Computed values

At the GGA-PBE level, Sr2HfTiO6 (Amm2) shows a unit-cell volume of 268.4 Å³, a number of formula units Z of 2 and a volume per atom of 13.42 Å³.
At the r²SCAN level, Sc5MgSi (Cmcm) shows a unit-cell volume (28 atoms) of 639.8 Å³ and a volume per atom of 22.85 Å³.
At the SevenNet-0 (machine-learned potential) level, EuCaBi (I4/mmm) shows a unit-cell volume (Z = 4) of 422.7 Å³.
At the GGA-PBEsol level, BiRuAl2O6 (R3) shows a unit-cell volume (hexagonal axes) of 312.9 Å³ and a number of atoms in the cell of 30.
According to SevenNet-0 (machine-learned potential), ordered Ba0.5Sr0.5NbO3 (P4/mmm) has a unit-cell volume of 140.1 Å³ and a number of atoms in the cell of 10.
At the HSE06 level, BaLiN (I4mm) shows a unit-cell volume (6 atoms) of 115.1 Å³.
According to r²SCAN, Y2Co4In3 (P-3m1) has a unit-cell volume (9 atoms) of 162.8 Å³ and a volume per atom of 18.09 Å³.
At the r²SCAN level, Sc3YGaN5 (R3m) shows a unit-cell volume (hexagonal axes) of 348.2 Å³ and a number of atoms in the cell of 30.
At the r²SCAN level, Zn2GeSe4 (I-42m) shows a unit-cell volume (14 atoms) of 343.3 Å³ and a volume per atom of 24.52 Å³.
At the GGA-PBEsol level, ordered ZrCuSi0.75Ge0.25As (I-42m) shows a unit-cell volume (32 atoms) of 507.9 Å³.
According to GGA-PBEsol, CrMn2Ni (P4/mmm) (remark: doubtful) has a unit-cell volume of 45.36 Å³ and a number of atoms in the cell of 4.
According to r²SCAN, CaZn3SeTe3 (R3m) has a unit-cell volume (hexagonal axes) of 726.9 Å³ and a number of atoms in the cell of 24.
According to r²SCAN, Cu2InAlO4 (P2/m) has a unit-cell volume of 93.87 Å³ and a number of formula units Z of 1.
At the MACE-MPA-0 (machine-learned potential) level, BaSrCu3O5 (Amm2) shows a unit-cell volume (20 atoms) of 292.2 Å³.
According to r²SCAN, dithallium tritelluride (Cc) has a unit-cell volume (Z = 4) of 729.2 Å³ and a volume per atom of 36.46 Å³.
At the HSEsol level, ordered MgSe0.5S0.5 (P-4m2) shows a unit-cell volume of 96.32 Å³, a number of atoms in the cell of 4 and a volume per atom of 24.08 Å³.
At the r²SCAN level, Mn3Ge (I4/mmm) (remark: not the ground state; doubtful: it relaxed to a cell whose proportions differ from the given one's by over 8%) shows a unit-cell volume of 112.8 Å³ and a number of formula units Z of 2.
According to r²SCAN, rubidium auride (P42/nmc) has a unit-cell volume of 586.6 Å³, a number of atoms in the cell of 16 and a volume per atom of 36.66 Å³.
At the BLYP level, rutile vanadium(IV) oxide shows a unit-cell volume of 61.57 Å³ and a number of atoms in the cell of 6.
According to r²SCAN, Ti3Ni3SiP2 (P-62m) has a unit-cell volume (9 atoms) of 112.5 Å³ and a volume per atom of 12.50 Å³.
At the optB86b-vdW level, Na2PdS2 (Cmc21) shows a unit-cell volume (20 atoms) of 397.4 Å³.
According to PBE+U, TlCdFeF6 (P-31c) has a unit-cell volume (18 atoms) of 283.7 Å³.
According to LDA, Ni3Ge (Fm-3m) has a unit-cell volume (16 atoms) of 170.9 Å³.
According to r²SCAN, RbCdIn2P3 (P63/mmc) has a unit-cell volume (Z = 2) of 379.4 Å³ and a volume per atom of 27.10 Å³.